Calculated properties

CoCrLi$_{4}$O$_{6}$ (C2) was studied in r2SCAN+U shifted to the HSE06 gap, where its calculated optical absorption onset relative to E$_{g}$ equals 0.05 eV, its direct absorption edge (α = 10 μm⁻¹) equals 3.45 eV, its direct absorption coefficient at 589 nm equals 0.00 per μm and its ideal solar cell efficiency η (thickness L = 0.5 μm, direct absorption) equals 12.5 %.
a LiClO$_{4}$·3H$_{2}$O(11-20) slab (P6$_{3}$mc) (half a layer of H termination above half a layer of H and O) was studied in r2SCAN+rVV10, where its γ$_{surf}$ equals 0.33 J/m^2.
Within r2SCAN+U, Cu4MnTe4 (C2/m) is found to have a density ρ of 6.64 g/cm³, a decomposition energy (negative if stable) of 52 meV/atom and a DOS at E$_{F}$ of 0.45 per eV per atom.
Within r2SCAN with HSE06 band edges, Ti on Al's site in rhombohedral Al4C3 (R-3m) (site 6c at 0 0 0.13, in the growth that favours it most) (remark: further charges may be stable) is found to have a formation energy at the VBM for charge state +1 of 0.14 eV and a formation energy at the VBM for charge state 0 of 2.17 eV.
SbTmZr (I4/mmm) was studied in r2SCAN, where its magnitude of C$_{Q}$(Sb) equals 23.3 MHz and its highest nuclear quadrupole resonance frequency of antimony equals 7.00 MHz.
Within r2SCAN, AgInPt$_{2}$ (P4/mmm) is found to have an energy width ΔE of the hyperbolic window of 0.00 eV and an average interband ε₂ between 800 and 2500 nm of 47.
GdIr2Si2 (P4/nmm) was studied in r2SCAN, where its incompressibility equals 191 GPa.
Within r2SCAN, CuGaMg$_{2}$Se$_{4}$ (I-42m) is found to have a root-mean-square displacement of Cu along one axis at 298 K of 0.141 Å, a root-mean-square displacement of Mg along one axis at 298 K of 0.118 Å, a root-mean-square displacement of Ga along one axis at 298 K of 0.105 Å and a root-mean-square displacement of Se along one axis at 298 K of 0.105 Å.
Within r2SCAN+U, MnAl2Sb2(PO4)6 (R-3) is found to have an on-site magnetic moment m_Mn of 4.43 Bohr magnetons.
BiCsS$_{4}$Si (P2$_{1}$/c) was studied in r2SCAN shifted to the HSE06 gap + SOC, where its refractive index at 589 nm nearly parallel to a* equals 2.60, its RI at 589 nm (along b) equals 2.70 and its index of refraction at 589 nm for light polarized 8° from the c-axis equals 2.82.
Na$_{2}$P$_{2}$Rh (P4/mbm) was studied in r2SCAN, where its unscreened Drude plasma frequency ħω_p equals 3.54 eV, its smallest principal Drude plasma energy ħω_p equals 2.30 eV, its lowest-energy plasmon equals 1.09 eV, its width of the transparency window above the plasmon equals 0.01 eV, its fraction of incident sunlight absorbed by an opaque specimen equals 67 % and its T$_{vis}$ of a 10 nm film equals 51 %.
CaPd (Pnma) was studied in r2SCAN, where its unscreened Drude plasma frequency ħω_p equals 2.45 eV, its smallest principal Drude plasma energy ħω_p equals 2.32 eV, its lowest-energy plasmon equals 6.97 eV, its −ε$_{1}$/ε$_{2}$ at 633 nm equals 0.44, its fraction of incident sunlight absorbed by an opaque specimen equals 42 % and its T$_{vis}$ of a 10 nm film equals 40 %.
Within r2SCAN, Si$_{2}$Ti$_{3}$ (P4/mbm) is found to have a color coordinate L* of 75, a color coordinate a* of 3, a CIELAB b* (+ yellow, − blue) of 1 and a chroma (C*$_{ab}$) of 3.
Within r2SCAN, Cr$_{2}$Ir$_{2}$Ni (C2/m) is found to have a chromium 3d occupation number per atom of 5.0, a normalized first moment of the occupied Cr 3d projected density of states about E$_{F}$ of -2.36 eV, a nickel 3d occupation number per atom of 8.8, a normalized first moment of the occupied Ni 3d projected density of states about E$_{F}$ of -2.13 eV, an iridium 5d occupation number per atom of 7.9 and a normalized first moment of the occupied Ir 5d projected density of states about E$_{F}$ of -3.68 eV.
C$_{12}$H$_{24}$N$_{3}$O$_{12}$Sm (R3) was studied in r2SCAN+rVV10, where its energy separation between the two highest valence bands equals 0.00 eV.
FePd2Pt (P21/m) was studied in r2SCAN, where its net magnetization equals 1.10 μB/atom.